Calculated properties

HSE06 with spin–orbit coupling predicts that hole transport in PbGaO(BO₃) (Pnma, orthorhombic) has a Seebeck coefficient at 600 K (doping 1e+18 per cm³) of 692 μV/K, a Seebeck coefficient at 600 K (doping 1e+19 per cm³) of 494 μV/K, a Seebeck coefficient at 600 K (doping 1e+20 per cm³) of 296 μV/K and a Seebeck coefficient at 600 K (doping 1e+21 per cm³) of 112 μV/K.
r2SCAN with spin–orbit coupling predicts that conduction electrons in Pd₃Bi₂Se₂ (C2/m, monoclinic) (remark: The undoped crystal's own electrons and holes change the coefficient by 10 μV/K or more up to 10²¹ per cm³ at 300 K, up to 10²¹ at 600 K and up to 10²¹ at 900 K, and the second set's often at heavier doping and lower temperature too. Those values hang on the overlap, and on giving electrons and holes the same relaxation time. r2SCAN can close a real gap. HSE06 gives these bands no gap) has a Seebeck coefficient at 600 K (doping 1e+18 per cm³) of -11 μV/K, a Seebeck coefficient at 600 K (doping 1e+19 per cm³) of -11 μV/K, a Seebeck coefficient at 600 K (doping 1e+20 per cm³) of -10 μV/K and a Seebeck coefficient at 600 K (doping 1e+21 per cm³) of -3 μV/K.
HSE06 with spin–orbit coupling gives electrons in LuSBr (Pmmn) a Seebeck coefficient at 600 K (doping 1e+18 per cm³) of -672 μV/K, a Seebeck coefficient at 600 K (doping 1e+19 per cm³) of -476 μV/K, a Seebeck coefficient at 600 K (doping 1e+20 per cm³) of -290 μV/K and a Seebeck coefficient at 600 K (doping 1e+21 per cm³) of -138 μV/K.
r2SCAN with spin–orbit coupling predicts that conduction electrons in Pt₃In₇ (Im3̄m, cubic) (remark: The undoped crystal's own electrons and holes change the coefficient by 10 μV/K or more up to 10²¹ per cm³ at 300 K, up to 10²¹ at 600 K and up to 10²¹ at 900 K, and the second set's often at heavier doping and lower temperature too. Those values, of which some even have their sign reversed, hang on the overlap, and on giving electrons and holes the same relaxation time. HSE06 gives these bands no gap) has a Seebeck coefficient at 600 K (doping 1e+18 per cm³) of -2 μV/K, a Seebeck coefficient at 600 K (doping 1e+19 per cm³) of -2 μV/K, a Seebeck coefficient at 600 K (doping 1e+20 per cm³) of -1 μV/K and a Seebeck coefficient at 600 K (doping 1e+21 per cm³) of 2 μV/K.
r2SCAN with spin–orbit coupling gives conduction electrons in BiCuOTe (P4/nmm, tetragonal) (remark: The undoped crystal's own electrons and holes change the coefficient by 10 μV/K or more up to 10²⁰ per cm³ at 300 K, up to 10²⁰ at 600 K and up to 10²¹ at 900 K, and the second set's often at heavier doping and lower temperature too. Those values, of which some even have their sign reversed, hang on the overlap, and on giving electrons and holes the same relaxation time. r2SCAN can close a real gap. HSE06 gives these bands a gap of 0.20 eV) a Seebeck coefficient at 600 K (doping 1e+18 per cm³) of -12 μV/K, a Seebeck coefficient at 600 K (doping 1e+19 per cm³) of -17 μV/K, a Seebeck coefficient at 600 K (doping 1e+20 per cm³) of -66 μV/K and a Seebeck coefficient at 600 K (doping 1e+21 per cm³) of -74 μV/K.
r2SCAN with spin–orbit coupling gives conduction electrons in Y₄Zr₃O₁₂ (P1̄, triclinic) a Seebeck coefficient at 600 K (doping 1e+18 per cm³) of -685 μV/K, a Seebeck coefficient at 600 K (doping 1e+19 per cm³) of -487 μV/K, a Seebeck coefficient at 600 K (doping 1e+20 per cm³) of -292 μV/K and a Seebeck coefficient at 600 K (doping 1e+21 per cm³) of -116 μV/K.
HSE06 predicts that conduction electrons in rhombohedral ErOF has a Seebeck coefficient at 600 K (doping 1e+18 per cm³) of -723 μV/K, a Seebeck coefficient at 600 K (doping 1e+19 per cm³) of -524 μV/K, a Seebeck coefficient at 600 K (doping 1e+20 per cm³) of -326 μV/K and a Seebeck coefficient at 600 K (doping 1e+21 per cm³) of -132 μV/K.
HSE06 with spin–orbit coupling predicts that holes in SbF5 (C2/c) (remark: The holes are so heavy that they may hop rather than move in bands, which the calculation assumes) has a Seebeck coefficient at 600 K (doping 1e+18 per cm³) of 864 μV/K, a Seebeck coefficient at 600 K (doping 1e+19 per cm³) of 665 μV/K, a Seebeck coefficient at 600 K (doping 1e+20 per cm³) of 467 μV/K and a Seebeck coefficient at 600 K (doping 1e+21 per cm³) of 266 μV/K.
HSE06 with spin–orbit coupling predicts that conduction electrons in LiMo₂O₅(AsO₄) (Pmmn, orthorhombic) has a Seebeck coefficient at 600 K (doping 1e+18 per cm³) of -734 μV/K, a Seebeck coefficient at 600 K (doping 1e+19 per cm³) of -536 μV/K, a Seebeck coefficient at 600 K (doping 1e+20 per cm³) of -338 μV/K and a Seebeck coefficient at 600 K (doping 1e+21 per cm³) of -146 μV/K.
r2SCAN with spin–orbit coupling predicts that hole transport in ScRhSi₂ (Pnma, orthorhombic) (remark: The undoped crystal's own electrons and holes change the coefficient by 10 μV/K or more up to 10²¹ per cm³ at 300 K, up to 10²¹ at 600 K and up to 10²¹ at 900 K, and the second set's often at heavier doping and lower temperature too. Those values hang on the overlap, and on giving electrons and holes the same relaxation time. HSE06 gives these bands no gap) has a Seebeck coefficient at 600 K (doping 1e+18 per cm³) of 6 μV/K, a Seebeck coefficient at 600 K (doping 1e+19 per cm³) of 6 μV/K, a Seebeck coefficient at 600 K (doping 1e+20 per cm³) of 6 μV/K and a Seebeck coefficient at 600 K (doping 1e+21 per cm³) of 6 μV/K.
r2SCAN with spin–orbit coupling predicts that conduction electrons in monoclinic NaSbS₂ (C2/c, monoclinic) has a Seebeck coefficient at 600 K (doping 1e+18 per cm³) of -664 μV/K, a Seebeck coefficient at 600 K (doping 1e+19 per cm³) of -466 μV/K, a Seebeck coefficient at 600 K (doping 1e+20 per cm³) of -271 μV/K and a Seebeck coefficient at 600 K (doping 1e+21 per cm³) of -98 μV/K.
r2SCAN with spin–orbit coupling predicts that hole transport in fibrous red phosphorus (P) has a Seebeck coefficient at 600 K (doping 1e+18 per cm³) of 670 μV/K, a Seebeck coefficient at 600 K (doping 1e+19 per cm³) of 473 μV/K, a Seebeck coefficient at 600 K (doping 1e+20 per cm³) of 280 μV/K and a Seebeck coefficient at 600 K (doping 1e+21 per cm³) of 108 μV/K.